First-principles data

[rMS-RPBEl] α-cristobalite silicon dioxide: unit-cell volume = 189.8 Å³, number of atoms in the cell = 12, volume per atom = 15.82 Å³
[DFT-r2SCAN] HfPtZn [#63]: unit cell volume = 203.6 Å³, number of formula units Z = 4
[MS1] AuNiSb [#216]: unit cell volume (Z = 4) = 214.0 Å³, volume per atom = 17.83 Å³
[PET-OMat-S (machine-learned potential)] OsCo [#221]: unit cell volume = 25.14 Å³, number of atoms in the cell = 2, volume per atom = 12.57 Å³
[DFT-r2SCAN] Sr3Co(CN)3 [#176]: cell volume V (Z = 2) = 351.2 Å³
[PET-OMAD-S (machine-learned potential)] Cs2Na2Mg4SbAs3 [#107]: unit-cell volume = 718.1 Å³, number of formula units Z = 2
[DFT-r2SCAN] Mn4FeGe [#187]: unit cell volume = 83.70 Å³, number of formula units Z = 1
[rVV10] RhAlBr6 [#5]: unit cell volume = 431.9 Å³, number of formula units Z = 2, volume per atom = 27.00 Å³
[DFT (LDA)] RuCu [P-6m2]: unit cell volume (2 atoms) = 24.61 Å³
[DFT-PBEsol] CuAu-ordered Ga2PAs: unit cell volume (4 atoms) = 87.12 Å³
[DFT-r2SCAN] La2PtO2 [#139]: volume of the conventional unit cell = 200.1 Å³, number of formula units Z = 2
[r2SCAN+rVV10] TlBiSe2 [R-3m]: unit-cell volume (hexagonal axes) = 717.4 Å³, number of formula units Z = 6, volume per atom = 29.89 Å³
[AM05] LiMgCoPb [#216]: unit cell volume (Z = 4) = 253.4 Å³
[SG4] potassium germyl (KGeH3) [#11]: cell volume V (10 atoms) = 161.1 Å³
[PET-MAD-S 1.6+D3(BJ) (machine-learned potential)] Bi3SbSe3Te3 [#160]: unit cell volume (hexagonal axes, 30 atoms) = 934.3 Å³
[DFT-r2SCAN] MgInRhO4 [P4122]: cell volume (28 atoms) = 326.2 Å³
[r2SCAN+D4] C5H3NCl4 [Cm]: cell volume = 432.1 Å³, number of atoms in the cell = 26, volume per atom = 16.62 Å³
[DFT-r2SCAN] Ta9Hg3N4 [#162]: volume of the unit cell (Z = 2) = 479.4 Å³
[DFT-PBE] Y4B3C13 [#6]: cell volume V (20 atoms) = 200.2 Å³
[rSCAN] B2 nickel monoaluminide [#221]: unit cell volume (2 atoms) = 23.35 Å³
[DFT (LDA)] cesium nitrite (CsNO2) [#44]: unit cell volume (8 atoms) = 182.4 Å³, volume per atom = 22.80 Å³
[DFT-PBEsol] MgAg2SnSe4 [#82]: cell volume (Z = 2) = 427.0 Å³, volume per atom = 26.69 Å³
[EAM (force field)] CuAl7 [Pmmm]: cell volume V = 128.6 Å³, number of atoms in the cell = 8
[DFT-PBEsol] TaNiCo4 [#216]: volume of the conventional unit cell (Z = 4) = 274.5 Å³
[HSEsol] GaGe3PS6 [#160]: unit cell volume (hexagonal axes) = 812.8 Å³, number of formula units Z = 3, volume per atom = 24.63 Å³
[r2SCAN+D3(BJ)] LiCuS [#194]: cell volume V (6 atoms) = 84.99 Å³
[PW91] MgZnO2 [#65]: unit-cell volume (16 atoms) = 205.8 Å³, volume per atom = 12.87 Å³
[r2SCAN+D3(BJ)] NaIrS2 [#164]: cell volume = 70.29 Å³, number of formula units Z = 1, volume per atom = 17.57 Å³
[DFT-HSE06] TiMo2Zr6N3 [C2/m]: unit cell volume (24 atoms) = 398.3 Å³
[DFT-r2SCAN] GeC2N4 [Pn-3m]: unit-cell volume = 322.4 Å³, number of atoms in the cell = 14
[PET-MAD-S 1.6 (machine-learned potential)] NaLi5Cl4Br2 [#12]: cell volume = 456.1 Å³, number of atoms in the cell = 24, volume per atom = 19.00 Å³
[PET-OMat-S (machine-learned potential)] SrMg6In2 [#123]: volume of the conventional unit cell (9 atoms) = 236.1 Å³